OFR2 gives RbMgBi (space group P4/nmm) a conventional cell volume (Z = 2) of 207.9 Å³.
r²SCAN predicts that LiS<sub>8</sub>Ti<sub>4</sub> (space group C2/m) has a unit cell volume of 501.3 Å³, a number of atoms in the cell of 26 and a volume per atom of 19.28 Å³.
PET-MAD-S 1.6 (machine-learned potential) gives Sn4Hg2Se3Te3 (space group Pm) a unit-cell volume of 378.7 Å³, a number of formula units Z of 1 and a volume per atom of 31.56 Å³.
rMS-RPBEl gives SrMoS3 (space group Pm-3m) a unit cell volume of 109.2 Å³ and a number of atoms in the cell of 5.
HSE12s predicts that Al<sub>3</sub>Co<sub>6</sub>CuW<sub>2</sub> (space group I4mm) has a unit cell volume of 275.4 Å³ and a number of atoms in the cell of 24.
PW91 gives AsGaInP (space group Pmm2) a unit cell volume of 100.1 Å³, a number of formula units Z of 1 and a volume per atom of 25.03 Å³.
GGA-PBE predicts that Ba<sub>2</sub>O<sub>6</sub>PbSn (space group Fm-3m) has a conventional cell volume of 623.9 Å³ and a number of formula units Z of 4.
SevenNet-0 (machine-learned potential) gives Al<sub>5</sub>CoIr<sub>4</sub> (space group P4/mmm) a cell volume V of 132.9 Å³ and a number of formula units Z of 1.
EAM (force field) gives Co<sub>2</sub>NiZr<sub>2</sub> (space group Immm) a volume of the unit cell (10 atoms) of 150.8 Å³.
HSEsol predicts that Ga<sub>2</sub>H<sub>3</sub>HgP<sub>3</sub>Te (space group Cmc2<sub>1</sub>) has a unit cell volume (40 atoms) of 779.2 Å³ and a volume per atom of 19.48 Å³.
LDA gives CaGaSnH (space group P3m1) a cell volume (4 atoms) of 75.13 Å³.
GGA-PBEsol gives fcc Ti a conventional cell volume of 66.55 Å³ and a number of atoms in the cell of 4.